Calculated properties

## Sc$_4$HfZr$_3$ (space group #31)
r²SCAN results
unit cell volume: 381.4 Å³
number of formula units Z: 2
volume per atom: 23.84 Å³

## La2Ni8AlGa (space group P-6m2)
PET-OMat-S (machine-learned potential) results
conventional cell volume: 179.5 Å³
number of formula units Z: 1